1. tetragonal Nd4O7S3Si2 (I41/amd, tetragonal): r2SCAN E(VB) − E(VB−1) 0.00 eV